At the r²SCAN level, tetragonal Hf$_2$Pd$_2$Cu$_2$InAl (space group P-4m2, No. 115) shows a V$_{zz}$(Al) of 0.26 ×10²¹ V/m², an asymmetry parameter of the electric field gradient at Al of 0.00, an Al quadrupolar coupling magnitude of 0.906 MHz and a max. NQR freq. (Al) of 0.272 MHz.
According to r²SCAN, tetragonal U$_2$MnCo$_3$Si$_4$ (space group P-4m2, No. 115) has a V$_{zz}$(Mn) of -2.94 ×10²¹ V/m², an asymmetry parameter of the electric field gradient at Mn of 0.08, a Mn quadrupolar coupling magnitude of 23.5 MHz and a max. NQR freq. (Mn) of 7.04 MHz.
According to r²SCAN, monoclinic Ag$_8$Au$_2$Sn (space group C2/m, No. 12) has a V$_{zz}$(Sn) of -3.61 ×10²¹ V/m² and an asymmetry parameter of the electric field gradient at Sn of 0.28.
According to r²SCAN, LiRa2AtO6 (space group Fm-3m) has a V$_{zz}$(Li) of 0.00 ×10²¹ V/m², a V$_{zz}$(Ra) of 0.00 ×10²¹ V/m², a V$_{zz}$(At) of 0.00 ×10²¹ V/m², a V$_{zz}$(O) of 14.3 ×10²¹ V/m², an asymmetry parameter of the electric field gradient at O of 0.00 and an O quadrupolar coupling magnitude of 8.85 MHz.
At the r²SCAN level, BaRu4Sn6 (space group I-42m) shows a V$_{zz}$(Ba) of 13.3 ×10²¹ V/m², an asymmetry parameter of the electric field gradient at Ba of 0.00, a Ba quadrupolar coupling magnitude of 75.9 MHz, a max. NQR freq. (Ba) of 38.0 MHz, a V$_{zz}$(Ru) of 4.69 ×10²¹ V/m² and an asymmetry parameter of the electric field gradient at Ru of 0.58.
According to r²SCAN, hexagonal Mg$_5$ZnGa$_2$ (space group P6$_3$/mmc, No. 194) has a V$_{zz}$(Zn) of -3.14 ×10²¹ V/m², an asymmetry parameter of the electric field gradient at Zn of 0.00, a Zn quadrupolar coupling magnitude of 9.27 MHz, a max. NQR freq. (Zn) of 2.78 MHz, a V$_{zz}$(Ga) of 0.82 ×10²¹ V/m² and an asymmetry parameter of the electric field gradient at Ga of 0.00.
At the r²SCAN level, TaCoNi4 (space group F-43m) shows a V$_{zz}$(Ta) of 0.00 ×10²¹ V/m², a V$_{zz}$(Co) of 0.00 ×10²¹ V/m², a V$_{zz}$(Ni) of -1.73 ×10²¹ V/m², an asymmetry parameter of the electric field gradient at Ni of 0.00, a Ni quadrupolar coupling magnitude of 6.77 MHz and a max. NQR freq. (Ni) of 3.39 MHz.
According to r²SCAN, orthorhombic La$_2$Au$_5$Al$_8$Si$_2$ (space group Cmmm, No. 65) has a V$_{zz}$(La) of 5.80 ×10²¹ V/m², a La quadrupolar coupling magnitude of 28.9 MHz, a max. NQR freq. (La) of 6.19 MHz, a V$_{zz}$(Si) of 3.03 ×10²¹ V/m² and an asymmetry parameter of the electric field gradient at Si of 0.19.
At the r²SCAN level, tetragonal LaCuAl$_3$ (space group I-4m2, No. 119) shows a V$_{zz}$(La) of 4.03 ×10²¹ V/m², an asymmetry parameter of the electric field gradient at La of 0.00, a La quadrupolar coupling magnitude of 20.1 MHz, a max. NQR freq. (La) of 4.30 MHz, a V$_{zz}$(Cu) of -2.61 ×10²¹ V/m² and an asymmetry parameter of the electric field gradient at Cu of 0.00.
According to r2SCAN+rVV10, monoclinic NaCuZn$_2$Cl$_6$ (space group C2/c, No. 15) has a V$_{zz}$(Na) of -0.45 ×10²¹ V/m², an asymmetry parameter of the electric field gradient at Na of 0.34, a Na quadrupolar coupling magnitude of 1.13 MHz, a max. NQR freq. (Na) of 0.577 MHz, a V$_{zz}$(Cu) of -4.86 ×10²¹ V/m² and an asymmetry parameter of the electric field gradient at Cu of 0.39.
According to r2SCAN+rVV10, trigonal Ba$_2$TeBr$_2$ (space group P-3m1, No. 164) has a V$_{zz}$(Ba) of 2.68 ×10²¹ V/m², an asymmetry parameter of the electric field gradient at Ba of 0.00, a Ba quadrupolar coupling magnitude of 15.3 MHz, a max. NQR freq. (Ba) of 7.65 MHz, a V$_{zz}$(Te) of -3.60 ×10²¹ V/m² and an asymmetry parameter of the electric field gradient at Te of 0.00.
According to r²SCAN, tetragonal Ti$_4$NbMn$_5$ (space group P4/mmm, No. 123) has a V$_{zz}$(Nb) of -0.87 ×10²¹ V/m², an asymmetry parameter of the electric field gradient at Nb of 0.00, a Nb quadrupolar coupling magnitude of 6.75 MHz and a max. NQR freq. (Nb) of 1.12 MHz.
At the r2SCAN+U level, trigonal TlHgUBr$_6$ (space group P-31c, No. 163) shows a V$_{zz}$(Tl) of 4.43 ×10²¹ V/m², an asymmetry parameter of the electric field gradient at Tl of 0.00, a V$_{zz}$(Br) of 11.1 ×10²¹ V/m², an asymmetry parameter of the electric field gradient at Br of 0.65, a Br quadrupolar coupling magnitude of 82.6 MHz and a max. NQR freq. (Br) of 44.1 MHz.
According to r²SCAN, rhombohedral Pd$_3$Te$_2$ (space group R32, No. 155) has a V$_{zz}$(Pd) of 2.00 ×10²¹ V/m², an asymmetry parameter of the electric field gradient at Pd of 0.27, a Pd quadrupolar coupling magnitude of 31.9 MHz, a max. NQR freq. (Pd) of 9.44 MHz, a V$_{zz}$(Te) of 1.25 ×10²¹ V/m² and an asymmetry parameter of the electric field gradient at Te of 0.00.
At the r²SCAN level, cubic CoPt$_7$ (space group Fm-3m, No. 225) shows a V$_{zz}$(Co) of 0.00 ×10²¹ V/m².
At the r²SCAN level, hexagonal YNi$_3$AuB (space group P6/mmm, No. 191) shows a V$_{zz}$(Ni) of 2.10 ×10²¹ V/m², an asymmetry parameter of the electric field gradient at Ni of 0.95, a Ni quadrupolar coupling magnitude of 8.23 MHz, a max. NQR freq. (Ni) of 4.69 MHz and an asymmetry parameter of the electric field gradient at B of 0.00.